Calculated properties

Calculations on intermetallic Eu2Pd2Al [Fdd2] with PBE+U yield a unit cell volume of 968.8 Å³ and a number of formula units Z of 8.
With r2SCAN meta-GGA, we obtain for RbBaScMoO6 [F-43m] a unit cell volume (40 atoms) of 539.2 Å³.
Calculations on intermetallic ScAg2In [Fm-3m] with PET-OMAD-S (machine-learned potential) yield a unit cell volume (Z = 4) of 297.6 Å³.
Calculations on Fe8B3C [P422] with SevenNet-l3i5 (machine-learned potential) yield a unit cell volume of 107.1 Å³, a number of atoms in the cell of 12 and a volume per atom of 8.927 Å³.
Calculations on B2 AuZn [Pm-3m] with DFT (PBEsol) yield a unit cell volume (2 atoms) of 30.66 Å³ and a volume per atom of 15.33 Å³.
Calculations on LaAlP2O6 [R-3m] with MACE-MPA-0+D3(BJ) (machine-learned potential) yield a unit cell volume (hexagonal axes) of 346.2 Å³, a number of atoms in the cell of 30 and a volume per atom of 11.54 Å³.
Calculations on NbSiSe [P4/nmm] with r2SCAN meta-GGA yield a unit cell volume (Z = 2) of 114.5 Å³.
Calculations on Mn2SeSO8 [Amm2] with r2SCAN meta-GGA yield a unit cell volume (24 atoms) of 301.5 Å³.
Calculations on the calcium palladium cobalt phosphide CaPdCoP2 [F222] with PET-OMat-S (machine-learned potential) yield a unit cell volume of 311.7 Å³ and a number of formula units Z of 4.
Calculations on the cesium strontium magnesium hydride Cs2SrMgH6 [Fm-3m] with r2SCAN meta-GGA yield a unit cell volume (Z = 4) of 730.0 Å³.
With PET-OMat-S (machine-learned potential), we obtain for Hf6Bi2As [P-62m] a unit cell volume (9 atoms) of 198.2 Å³.
Calculations on the rubidium lithium zinc selenide RbLiZnSe2 [I-4m2] with r2SCAN meta-GGA yield a unit cell volume (Z = 2) of 243.8 Å³ and a volume per atom of 24.38 Å³.
With DFT (PBE), we obtain for Ag5PS4I2 [Amm2] a unit cell volume (24 atoms) of 600.8 Å³.
With DFT (PBEsol), we obtain for TiSe2 [Pbcn] a unit cell volume of 251.9 Å³ and a number of formula units Z of 4.
Calculations on the scandium gallium nitride ScGa3N4 [Pm-3m] with LAK yield a unit cell volume of 81.45 Å³ and a number of formula units Z of 1.
With r2SCAN meta-GGA, we obtain for intermetallic SrAg3In [Imma] a unit cell volume (20 atoms) of 485.2 Å³.